Calculated properties

NiBi<sub>6</sub>Br (space group Cm) was studied in r²SCAN+rVV10, where its volume of the conventional unit cell (Z = 4) equals 1008 Å³ and its volume per atom equals 31.50 Å³.
Ru<sub>3</sub>PtTiSi<sub>5</sub> (space group P4mm) was studied in r2SCAN, where its unit cell volume equals 131.9 Å³, its number of formula units Z equals 1 and its volume per atom equals 13.19 Å³.
Within r²SCAN+D4, (SF<sub>2</sub>)(SOF<sub>2</sub>) (space group P1) is found to have a unit cell volume of 118.0 Å³, a number of atoms in the cell of 7 and a volume per atom of 16.86 Å³.
Within r2SCAN, Hf2ZrGeO8 (space group I-42m) is found to have a conventional cell volume of 259.5 Å³, a number of atoms in the cell of 24 and a volume per atom of 10.81 Å³.
ScCrPt4Ga2 (space group P4/mmm) was studied in r2SCAN, where its unit-cell volume equals 121.4 Å³, its number of atoms in the cell equals 8 and its volume per atom equals 15.18 Å³.
trimolybdenum heptaantimonide (Mo<sub>3</sub>Sb<sub>7</sub>) (space group Im-3m) was studied in SevenNet-0 (machine-learned potential), where its volume of the conventional unit cell (Z = 4) equals 898.1 Å³.
Sc2MnNiO6 (space group P21/c) was studied in PBEsol (remark: not the ground state), where its cell volume equals 192.0 Å³, its number of formula units Z equals 2 and its volume per atom equals 9.599 Å³.
Within r2SCAN, LiRh<sub>2</sub>Sn (space group P6<sub>3</sub>/mmc) is found to have a cell volume V of 127.0 Å³ and a number of atoms in the cell of 8.
Within PBE, CdIn<sub>3</sub> (space group P6<sub>3</sub>/mmc) is found to have a volume of the conventional unit cell (8 atoms) of 210.7 Å³.
Within r²SCAN+rVV10, Hf<sub>3</sub>Cu (space group P4/mmm) is found to have a unit cell volume (Z = 1) of 76.81 Å³.
Within PBEsol, HfTa<sub>2</sub>Nb<sub>2</sub> (space group C2/m) is found to have a unit cell volume (10 atoms) of 182.8 Å³.
Within PBEsol, ordered Ge<sub>0.25</sub>Si<sub>0.75</sub> (space group P2/m) is found to have a unit cell volume (8 atoms) of 165.1 Å³.